Q: What does r2SCAN give for CoNi5 (space group P-6m2)?
A: The ε_2^inter(0.5 eV) is 50, the ε_2^inter(0.75 eV) is 39, the ε_2^inter(1 eV) is 31, the ε_2^inter(1.25 eV) is 40, the ε_2^inter(1.5 eV) is 34 and the ε_2^inter(2 eV) is 23.